DFT results

Nb3Rh7 [Cmmm] | r2SCAN+rVV10 | unit-cell volume (20 atoms): 292.2 Å³ | volume per atom: 14.61 Å³
SbPO4 [Cmcm] | PBEsol | cell volume: 322.9 Å³ | number of formula units Z: 4 | volume per atom: 13.45 Å³
AgAl₂Zn [P2/m] | r2SCAN | unit cell volume: 63.76 Å³ | number of atoms in the cell: 4
B₂Ga₃Sb₅ [R3m] | r2SCAN | volume of the unit cell (hexagonal axes, Z = 3): 731.8 Å³
hexagonal close-packed Ir | PET-MAD-S 1.6 (machine-learned potential) | cell volume: 28.71 Å³ | number of atoms in the cell: 2
LaPRh [P6̄m2] | r2SCAN | volume of the unit cell (Z = 1): 62.16 Å³ | volume per atom: 20.72 Å³
NdNiSn₂ [Cmcm] | r2SCAN | unit-cell volume: 365.0 Å³ | number of formula units Z: 4 | volume per atom: 22.81 Å³
CN₂Ta₂Zr [P3m1] | HSE06 | volume of the conventional unit cell: 66.92 Å³ | number of formula units Z: 1